First-principles data

Q: What does TPSS give for CuAl intermetallic (space group P42/mmc, No. 131)?
A: The cell volume (8 atoms) is 106.9 Å³ and the volume per atom is 13.36 Å³.

Task: estimate the PET-MAD-S 1.6 (machine-learned potential) result for GeTa3C3Sn (space group Amm2, No. 38).
Answer: unit cell volume 272.2 Å³ and number of formula units Z 2

Q: What does PBEsol give for the barium strontium tin sulfide Ba2Sr3SnS6 (space group C2, No. 5)?
A: The unit-cell volume is 672.5 Å³ and the number of atoms in the cell is 24.

Q: What does r2SCAN give for Ga2Ag2SeSTe2 (space group C2, No. 5)?
A: The unit cell volume (16 atoms) is 425.4 Å³.

Q: What does PET-OMat-S+D3(BJ) (machine-learned potential) give for the magnesium mercury telluride Mg2Hg3Te5 (space group Imm2, No. 44)?
A: The unit cell volume is 684.3 Å³ and the number of formula units Z is 2.

Task: estimate the r2SCAN result for the yttrium iron germanide YFe2Ge2 (space group I4/mmm, No. 139).
Answer: volume of the conventional unit cell 166.7 Å³ and number of atoms in the cell 10

Q: What does PBE give for the vanadium aluminum bismuth antimonide V3Al3BiSb2 (space group C2, No. 5)?
A: The cell volume is 317.9 Å³, the number of formula units Z is 2 and the volume per atom is 17.66 Å³.

Task: estimate the SevenNet-l3i5 (machine-learned potential) result for cotunnite-type BaF2.
Answer: unit cell volume (Z = 4) 225.9 Å³

Q: What does PET-OMat-S (machine-learned potential) give for MoNi5 intermetallic (space group P-62m, No. 189)?
A: The volume of the conventional unit cell is 68.83 Å³, the number of atoms in the cell is 6 and the volume per atom is 11.47 Å³.

Task: estimate the r2SCAN result for Sr3BaTe2Se2 (space group R-3m, No. 166).
Answer: conventional cell volume (hexagonal axes) 855.8 Å³ and number of formula units Z 3

Task: estimate the r2SCAN result for the calcium aluminum oxide CaAl2O4 (space group P21, No. 4).
Answer: unit cell volume 357.0 Å³ and number of atoms in the cell 28

Q: What does PBE give for AuZr2 (space group I4/mmm)?
A: The volume of the conventional unit cell is 127.6 Å³, the number of atoms in the cell is 6 and the volume per atom is 21.27 Å³.

Task: estimate the r²SCAN+D4 result for the vanadium tungsten oxide V2W3O14 (space group Cm, No. 8).
Answer: unit-cell volume (38 atoms) 520.2 Å³ and volume per atom 13.69 Å³

Task: estimate the PBEsol result for the calcium iridium boride CaIrB (space group C2/m, No. 12).
Answer: unit cell volume (Z = 8) 422.9 Å³

Q: What does PET-OMat-S (machine-learned potential) give for the vanadium niobium oxide VNbO4 (space group Pc, No. 7)?
A: The cell volume (Z = 2) is 140.6 Å³.

Q: What does r2SCAN give for Ni3Fe intermetallic (space group I4/mmm, No. 139)?
A: The cell volume (Z = 2) is 86.71 Å³.